DFT results

| crystal | space group | functional | result |
|---|---|---|---|
| rhombohedral Cl1 In1 S1 | R3m | r2SCAN meta-GGA | m*$_e$ along the lightest axis 0.51 m_0; heaviest principal electron mass 0.75 m_0; conduction-band density of states effective mass 1.24 m_0; energy of the next band above the CBM at the same k-point, relative to the CBM 2.83 eV; minimum energy separation to the next conduction band for states near the CBM 2.22 eV; hole effective mass in the lightest direction 0.97 m_0 |
| trigonal Ag2 Bi1 S4 Y1 | P3m1 | DFT (PBE) | m*$_e$ along the lightest axis 0.15 m_0; heaviest principal electron mass 7.93 m_0; conduction-band density of states effective mass 0.41 m_0; energy of the next band above the CBM at the same k-point, relative to the CBM 1.47 eV; minimum energy separation to the next conduction band for states near the CBM 1.33 eV; hole effective mass in the lightest direction 1.15 m_0 |
| La2ZnSnO6 | P21/c | r2SCAN meta-GGA | m*$_e$ along the lightest axis 0.45 m_0; heaviest principal electron mass 0.60 m_0; conduction-band density of states effective mass 0.53 m_0; energy of the next band above the CBM at the same k-point, relative to the CBM 1.43 eV; minimum energy separation to the next conduction band for states near the CBM 1.32 eV; magnitude of the exchange splitting of the conduction band edge 0.00 eV |
| rhombohedral In1 Nb1 O3 | R$\bar{3}$ | r2SCAN meta-GGA | m*$_e$ along the lightest axis 1.97 m_0; heaviest principal electron mass 2.09 m_0; conduction-band density of states effective mass 7.97 m_0; energy of the next band above the CBM at the same k-point, relative to the CBM 0.35 eV; minimum energy separation to the next conduction band for states near the CBM 0.05 eV; hole effective mass in the lightest direction 0.43 m_0 |